Simulation summary

| formula | symmetry | theory | result |
|---|---|---|---|
| intermetallic Ni2Bi | Fd-3m | optB88-vdW | cell volume V (Z = 8) 383.3 Å³; volume per atom 15.97 Å³ |
| intermetallic NbVNi12In2 | I4/mmm | MACE-MPA-0 (machine-learned potential) | volume of the conventional unit cell 397.4 Å³; number of atoms in the cell 32 |
| HfAg | P4/nmm | SevenNet-l3i5 (machine-learned potential) | unit cell volume 79.01 Å³; number of atoms in the cell 4 |
| BeCuP (beryllium copper phosphide) | P63mc | r2SCAN meta-GGA | unit cell volume (Z = 2) 81.30 Å³ |
| TiMoAlC (titanium molybdenum aluminum carbide) | P63mc | MACE-MPA-0 (machine-learned potential) | unit cell volume (8 atoms) 106.8 Å³; volume per atom 13.35 Å³ |
| TiAg | P4/mmm | PET-OMat-S (machine-learned potential) | unit cell volume (2 atoms) 34.42 Å³ |
| Au4Sn2BiSb (gold tin bismuth antimonide) | Fmmm | PET-MAD-S 1.6 (machine-learned potential) | unit cell volume 765.1 Å³; number of formula units Z 4 |
| FeRhAs4 (iron rhodium arsenide) | P2/m | r2SCAN meta-GGA | unit cell volume (Z = 1) 97.92 Å³ |
| intermetallic Pd3Pt3Cu2 | Immm | r2SCAN meta-GGA | unit-cell volume (Z = 2) 227.3 Å³ |
| Ru3Zr2N5 (ruthenium zirconium nitride) | R-3m | PET-OMat-S (machine-learned potential) | volume of the conventional unit cell (hexagonal axes, 30 atoms) 315.7 Å³ |
| Sc2CuSi2 (scandium copper silicide) | C2/m | r2SCAN meta-GGA | unit cell volume (20 atoms) 330.6 Å³ |
| C18F16 | P-1 | r2SCAN+rVV10 | unit-cell volume 402.2 Å³; number of formula units Z 1 |
| Li2Cd2AsI3 | P-4m2 | r2SCAN+rVV10 | unit cell volume (8 atoms) 260.6 Å³; volume per atom 32.58 Å³ |
| Hf4Cr3N7 (hafnium chromium nitride) | C2/m | SevenNet-l3i5 (machine-learned potential) | volume of the conventional unit cell 297.7 Å³; number of formula units Z 2; volume per atom 10.63 Å³ |
| Sr5Ta6O20 | P-1 | r2SCAN meta-GGA | cell volume (Z = 2) 862.4 Å³ |
| RbIBrCl | R3m | PET-MAD-S 1.6 (machine-learned potential) | cell volume V (hexagonal axes) 434.1 Å³; number of atoms in the cell 12; volume per atom 36.18 Å³ |